Task: estimate the r²SCAN+D4 result for orthorhombic SiNF (Pca2₁).
Answer: magnetic moment 0.00 μB/formula unit

Q: What does r2SCAN meta-GGA give for U2SnN2 (I4/mmm) (remark: the magnetic order is undecided)?
A: The magnetic moment is 2.99 μB/formula unit.

Q: What does r²SCAN+U give for tetragonal Ni₂TlRb₂F₇ (I4/mmm)?
A: The magnetic moment is 0.00 μB/formula unit.

Q: What does rev-vdW-DF2 give for HfBe2H (P-6m2)?
A: The magnetic moment is 0.00 μB/formula unit.

Q: What does r2SCAN meta-GGA give for monoclinic PdEuKO₃ (C2/m) (remark: the magnetic order is undecided)?
A: The magnetic moment is 6.0 μB/formula unit.

Q: What does DFT (PBE) give for orthorhombic Fe₂BaOS₂ (Pmmn)?
A: The magnetic moment is 0.00 μB/formula unit.

Task: estimate the r²SCAN+rVV10 result for orthorhombic ThCdSe₃ (Cmcm).
Answer: magnetic moment 0.00 μB/formula unit

Q: What does r2SCAN meta-GGA give for hexagonal BaGe₃ (P6₃/mmc)?
A: The magnetic moment is 0.00 μB/formula unit.

Q: What does r2SCAN meta-GGA give for BaFe4O7 (P63/m)?
A: The magnetic moment is 0.00 μB/formula unit.

Task: estimate the r2SCAN meta-GGA result for trigonal Co₃Fe₂Mn (P-3m1).
Answer: magnetic moment 14.00 μB/formula unit

Task: estimate the DFT (PBEsol) result for tetragonal InCuMg₂ (P4/mmm).
Answer: magnetic moment 0.00 μB/formula unit

Task: estimate the r2SCAN meta-GGA result for monoclinic RuSr₃O₆ (P2₁/c) (remark: the magnetic order is undecided).
Answer: magnetic moment 2.0 μB/formula unit